First-principles data

1. Ti<sub>4</sub>In<sub>2</sub>C [I4<sub>1</sub>/amd]: r²SCAN electric field gradient (EFG) V<sub>zz</sub> at indium nuclei -7.68 ×10²¹ V/m², In-site field-gradient asymmetry parameter 0.85, In quadrupolar coupling magnitude 143 MHz, highest pure quadrupole resonance frequency of indium 22.4 MHz, electric field gradient (EFG) V<sub>zz</sub> at carbon nuclei 0.42 ×10²¹ V/m², C-site field-gradient asymmetry parameter 0.00
2. ZrMn<sub>4</sub>Al [F-43m]: r²SCAN electric field gradient (EFG) V<sub>zz</sub> at zirconium nuclei -3.21 ×10²¹ V/m², Zr-site field-gradient asymmetry parameter 0.00, Zr quadrupolar coupling magnitude 13.6 MHz, highest pure quadrupole resonance frequency of zirconium 4.09 MHz, electric field gradient (EFG) V<sub>zz</sub> at manganese nuclei -3.72 ×10²¹ V/m², Mn-site field-gradient asymmetry parameter 0.76
3. Mg<sub>2</sub>Ag<sub>3</sub>Au<sub>4</sub> [C2/m]: r²SCAN electric field gradient (EFG) V<sub>zz</sub> at magnesium nuclei 0.47 ×10²¹ V/m², Mg-site field-gradient asymmetry parameter 0.34, Mg quadrupolar coupling magnitude 2.26 MHz, highest pure quadrupole resonance frequency of magnesium 0.663 MHz
4. BaCo2Ge2 [Fddd]: r²SCAN electric field gradient (EFG) V<sub>zz</sub> at barium nuclei 8.12 ×10²¹ V/m², Ba-site field-gradient asymmetry parameter 0.85, Ba quadrupolar coupling magnitude 46.3 MHz, highest pure quadrupole resonance frequency of barium 25.8 MHz, electric field gradient (EFG) V<sub>zz</sub> at cobalt nuclei 3.27 ×10²¹ V/m², Co-site field-gradient asymmetry parameter 0.89
5. CsCmTe<sub>2</sub> [R-3m]: r²SCAN+rVV10 electric field gradient (EFG) V<sub>zz</sub> at cesium nuclei -9.68 ×10²¹ V/m², Cs-site field-gradient asymmetry parameter 0.00, Cs quadrupolar coupling magnitude 0.803 MHz, highest pure quadrupole resonance frequency of cesium 0.172 MHz, electric field gradient (EFG) V<sub>zz</sub> at tellurium nuclei -0.65 ×10²¹ V/m², Te-site field-gradient asymmetry parameter 0.10
6. Ta<sub>5</sub>W<sub>4</sub>Zn [P4/mmm]: r²SCAN electric field gradient (EFG) V<sub>zz</sub> at zinc nuclei -0.01 ×10²¹ V/m²
7. PbCd(SeO<sub>3</sub>)<sub>2</sub> [R-3]: r²SCAN electric field gradient (EFG) V<sub>zz</sub> at lead nuclei 0.085 ×10²¹ V/m², Pb-site field-gradient asymmetry parameter 0.00, electric field gradient (EFG) V<sub>zz</sub> at cadmium nuclei -2.04 ×10²¹ V/m², Cd-site field-gradient asymmetry parameter 0.00, electric field gradient (EFG) V<sub>zz</sub> at selenium nuclei -34.1 ×10²¹ V/m², Se-site field-gradient asymmetry parameter 0.00
8. RbTlGe2Cl6 [C2/c]: r²SCAN+rVV10 electric field gradient (EFG) V<sub>zz</sub> at rubidium nuclei -2.72 ×10²¹ V/m², Rb-site field-gradient asymmetry parameter 0.61, Rb quadrupolar coupling magnitude 8.78 MHz, highest pure quadrupole resonance frequency of rubidium 4.65 MHz, electric field gradient (EFG) V<sub>zz</sub> at thallium nuclei 3.89 ×10²¹ V/m², Tl-site field-gradient asymmetry parameter 0.26
9. C<sub>11</sub>H<sub>8</sub>Br<sub>3</sub>HgN<sub>3</sub>O [C2/m]: r²SCAN+rVV10 electric field gradient (EFG) V<sub>zz</sub> at oxygen nuclei -15.4 ×10²¹ V/m², O quadrupolar coupling magnitude 9.54 MHz, highest pure quadrupole resonance frequency of oxygen 2.86 MHz
10. Cr<sub>5</sub>Rh [Cmmm]: r²SCAN electric field gradient (EFG) V<sub>zz</sub> at rhodium nuclei 2.24 ×10²¹ V/m², Rh-site field-gradient asymmetry parameter 0.15
11. ordered Sn<sub>0.25</sub>Ge<sub>0.5</sub>Si<sub>0.25</sub> [I-42d]: r²SCAN electric field gradient (EFG) V<sub>zz</sub> at silicon nuclei -0.127 ×10²¹ V/m², Si-site field-gradient asymmetry parameter 0.00
12. Ba<sub>3</sub>Pd<sub>2</sub>Ga<sub>2</sub> [Immm]: r²SCAN electric field gradient (EFG) V<sub>zz</sub> at palladium nuclei -11.3 ×10²¹ V/m², Pd-site field-gradient asymmetry parameter 0.02, Pd quadrupolar coupling magnitude 180 MHz, highest pure quadrupole resonance frequency of palladium 53.9 MHz, electric field gradient (EFG) V<sub>zz</sub> at gallium nuclei 3.31 ×10²¹ V/m², Ga-site field-gradient asymmetry parameter 0.64
13. Sr3GeI8 [C222]: r²SCAN+rVV10 electric field gradient (EFG) V<sub>zz</sub> at germanium nuclei -0.76 ×10²¹ V/m², Ge-site field-gradient asymmetry parameter 0.53, Ge quadrupolar coupling magnitude 3.61 MHz, highest pure quadrupole resonance frequency of germanium 0.588 MHz
14. La3Ag2Au [P4/mmm]: r²SCAN electric field gradient (EFG) V<sub>zz</sub> at silver nuclei 0.52 ×10²¹ V/m², Ag-site field-gradient asymmetry parameter 0.00
15. C26H40FeN2O2 [P-1]: r²SCAN+rVV10 electric field gradient (EFG) V<sub>zz</sub> at oxygen nuclei -14.8 ×10²¹ V/m², O-site field-gradient asymmetry parameter 0.29, O quadrupolar coupling magnitude 9.13 MHz, highest pure quadrupole resonance frequency of oxygen 2.70 MHz
16. AuSb<sub>2</sub>P [Pmm2]: r²SCAN electric field gradient (EFG) V<sub>zz</sub> at phosphorus nuclei 1.32 ×10²¹ V/m², P-site field-gradient asymmetry parameter 0.77